{"formula": "Fe2Rh4InAl", "sg": "P4/mmm", "xc": "r²SCAN", "bare Drude plasma energy [eV]": 4.51, "minimum unscreened plasma energy over polarizations [eV]": 4.23, "lowest volume plasmon energy Ep [eV]": 16.84, "solar energy absorption of an opaque layer [%]": 44, "T_vis of a 10 nm film [%]": 16, "width of the hyperbolic frequency range [eV]": 0.00}
{"formula": "ScTiCuZn", "sg": "F-43m", "xc": "r²SCAN", "bare Drude plasma energy [eV]": 4.46, "lowest volume plasmon energy Ep [eV]": 14.00, "−ε1/ε2 at 633 nm": 0.40, "solar energy absorption of an opaque layer [%]": 44, "T_vis of a 10 nm film [%]": 49, "absorptive part ε2 of the interband dielectric function averaged from 800 to 2500 nm": 30}
{"formula": "CoIr3", "sg": "Pm-3m, cubic", "xc": "r²SCAN", "bare Drude plasma energy [eV]": 5.56, "−ε1/ε2 at 633 nm": 0.71, "solar energy absorption of an opaque layer [%]": 22, "T_vis of a 10 nm film [%]": 10, "absorptive part ε2 of the interband dielectric function averaged from 800 to 2500 nm": 107}
{"formula": "YRh2IrGa4", "sg": "R-3m, rhombohedral", "xc": "r²SCAN", "bare Drude plasma energy [eV]": 4.37, "minimum unscreened plasma energy over polarizations [eV]": 2.36, "lowest volume plasmon energy Ep [eV]": 17.70, "solar energy absorption of an opaque layer [%]": 46, "T_vis of a 10 nm film [%]": 28, "width of the hyperbolic frequency range [eV]": 0.00}
{"formula": "Sc3Mg3Ag2", "sg": "Pmmm, orthorhombic", "xc": "r²SCAN", "bare Drude plasma energy [eV]": 3.72, "minimum unscreened plasma energy over polarizations [eV]": 3.42, "lowest volume plasmon energy Ep [eV]": 11.65, "−ε1/ε2 at 633 nm": 0.30, "solar energy absorption of an opaque layer [%]": 41, "T_vis of a 10 nm film [%]": 35}
{"formula": "BaPt6Al12", "sg": "R-3m, rhombohedral", "xc": "r²SCAN", "bare Drude plasma energy [eV]": 1.96, "minimum unscreened plasma energy over polarizations [eV]": 1.61, "lowest volume plasmon energy Ep [eV]": 17.76, "solar energy absorption of an opaque layer [%]": 44, "T_vis of a 10 nm film [%]": 19, "width of the hyperbolic frequency range [eV]": 0.00}
{"formula": "Y2MgNi", "sg": "P4/mmm, tetragonal", "xc": "r²SCAN", "bare Drude plasma energy [eV]": 4.13, "minimum unscreened plasma energy over polarizations [eV]": 3.42, "lowest volume plasmon energy Ep [eV]": 12.02, "−ε1/ε2 at 633 nm": 0.12, "solar energy absorption of an opaque layer [%]": 41, "T_vis of a 10 nm film [%]": 30}
{"formula": "SrLaAu2", "sg": "P4/mmm, tetragonal", "xc": "r²SCAN", "bare Drude plasma energy [eV]": 5.57, "minimum unscreened plasma energy over polarizations [eV]": 5.47, "lowest volume plasmon energy Ep [eV]": 2.80, "photon-energy span of the clear window above the plasmon [eV]": 0.00, "−ε1/ε2 at 633 nm": 1.1, "solar energy absorption of an opaque layer [%]": 36}
{"formula": "MgRh2P2", "sg": "I4/mmm, tetragonal", "xc": "r²SCAN", "bare Drude plasma energy [eV]": 2.51, "minimum unscreened plasma energy over polarizations [eV]": 2.24, "lowest volume plasmon energy Ep [eV]": 3.22, "photon-energy span of the clear window above the plasmon [eV]": 0.00, "solar energy absorption of an opaque layer [%]": 49, "T_vis of a 10 nm film [%]": 26}
{"formula": "ZrIr2Zn", "sg": "P4/mmm, tetragonal", "xc": "r²SCAN", "bare Drude plasma energy [eV]": 3.64, "minimum unscreened plasma energy over polarizations [eV]": 1.07, "lowest volume plasmon energy Ep [eV]": 13.93, "solar energy absorption of an opaque layer [%]": 46, "T_vis of a 10 nm film [%]": 17, "width of the hyperbolic frequency range [eV]": 0.13}
{"formula": "La2Ir3CuSi4", "sg": "P-4m2, tetragonal", "xc": "r²SCAN", "bare Drude plasma energy [eV]": 3.99, "minimum unscreened plasma energy over polarizations [eV]": 2.07, "lowest volume plasmon energy Ep [eV]": 16.09, "−ε1/ε2 at 633 nm": 0.42, "solar energy absorption of an opaque layer [%]": 40, "T_vis of a 10 nm film [%]": 38}
{"formula": "YMg5Pt", "sg": "Cmcm, orthorhombic", "xc": "r²SCAN", "bare Drude plasma energy [eV]": 4.25, "minimum unscreened plasma energy over polarizations [eV]": 3.17, "lowest volume plasmon energy Ep [eV]": 11.49, "−ε1/ε2 at 633 nm": 0.94, "solar energy absorption of an opaque layer [%]": 26, "T_vis of a 10 nm film [%]": 26}
{"formula": "LaPtGa3", "sg": "I-4m2, tetragonal", "xc": "r²SCAN", "bare Drude plasma energy [eV]": 4.94, "minimum unscreened plasma energy over polarizations [eV]": 4.89, "lowest volume plasmon energy Ep [eV]": 13.79, "solar energy absorption of an opaque layer [%]": 42, "T_vis of a 10 nm film [%]": 22, "width of the hyperbolic frequency range [eV]": 0.00}
{"formula": "LaMg2CuAu4", "sg": "R-3m, rhombohedral", "xc": "r²SCAN", "bare Drude plasma energy [eV]": 4.95, "minimum unscreened plasma energy over polarizations [eV]": 3.65, "lowest volume plasmon energy Ep [eV]": 10.01, "−ε1/ε2 at 633 nm": 0.99, "solar energy absorption of an opaque layer [%]": 32, "T_vis of a 10 nm film [%]": 28}
{"formula": "Sr2Pd3PtAs4", "sg": "P-4m2, tetragonal", "xc": "r²SCAN", "bare Drude plasma energy [eV]": 4.09, "minimum unscreened plasma energy over polarizations [eV]": 1.79, "lowest volume plasmon energy Ep [eV]": 14.71, "−ε1/ε2 at 633 nm": 0.69, "solar energy absorption of an opaque layer [%]": 40, "T_vis of a 10 nm film [%]": 49}
{"formula": "Ba3Ni4Ga2", "sg": "C2/m, monoclinic", "xc": "r²SCAN", "bare Drude plasma energy [eV]": 2.92, "minimum unscreened plasma energy over polarizations [eV]": 1.56, "lowest volume plasmon energy Ep [eV]": 10.01, "−ε1/ε2 at 633 nm": 0.12, "solar energy absorption of an opaque layer [%]": 44, "T_vis of a 10 nm film [%]": 33}